| Formula | Symmetry | Method | Adsorption energy of OH calculated with the RPBE functional [eV] | Fluorine adsorption energy calculated with the RPBE functional [eV] | ΔE_OH* − ΔE_F* from DFT-RPBE [eV] |
|---|---|---|---|---|---|
| (102) As1 Cu3 Se4 surface | #121 | RPBE | 0.63 | 0.40 | 0.23 |